Simulation summary

We ran r²SCAN on orthorhombic Ti₅Sn₂Sb (Pbam, #55) and found that its ρ × λ (worst axis) is 28.6 ×10⁻¹⁶ Ω m² and its transport spin polarization P_t is 21 %.

We ran r²SCAN on Y2Ni4Al5 (Fmmm) and found that its ρ × λ (worst axis) is 23.7 ×10⁻¹⁶ Ω m².

When YRh2PtB (P4/mmm) is calculated with r²SCAN, the ρ × λ (worst axis) is 189 ×10⁻¹⁶ Ω m².

We ran r²SCAN+rVV10 on monoclinic Na₂PaPuSe₄ (P2/m, #10) and found that its ρ × λ (worst axis) is 272 ×10⁻¹⁶ Ω m² and its transport spin polarization P_t is 100 %.

We ran r²SCAN+rVV10 on monoclinic Rb₃Pa₂PuTe₆ (C2/m, #12) and found that its ρ × λ (worst axis) is 624 ×10⁻¹⁶ Ω m² and its transport spin polarization P_t is 100 %.

When rhombohedral Ti₃MoC₄ (R-3m, #166) is calculated with r²SCAN, the ρ × λ (worst axis) is 18.7 ×10⁻¹⁶ Ω m².

When Cr2B (Fddd) is calculated with r²SCAN, the ρ × λ (worst axis) is 39.1 ×10⁻¹⁶ Ω m².

When orthorhombic Sc₅In₂Ga₂ (Cmce, #64) is calculated with r²SCAN, the ρ × λ (worst axis) is 39.5 ×10⁻¹⁶ Ω m² and the transport spin polarization P_t is -14 %.

We ran r²SCAN on tetragonal Sr₂IrCuC (P4/mmm, #123) and found that its ρ × λ (worst axis) is 67.3 ×10⁻¹⁶ Ω m².

When tetragonal La₂Ni₃ZnSi₄ (P-4m2, #115) is calculated with r²SCAN, the ρ × λ (worst axis) is 39.1 ×10⁻¹⁶ Ω m².

We ran r²SCAN on Pd8AgAs2 (Cm) and found that its ρ × λ (worst axis) is 23.1 ×10⁻¹⁶ Ω m².

We ran r²SCAN on hexagonal chromium mononitride (P6₃/mmc, #194) and found that its ρ × λ (worst axis) is 256 ×10⁻¹⁶ Ω m².